First-principles data

NiFeGaO4 in Imma
functional: r2SCAN meta-GGA
cell volume per atom: 10 Å³/atom

Ca2 Ir2 Ni10 Y3 in Imm2
functional: r2SCAN meta-GGA
cell volume per atom: 16 Å³/atom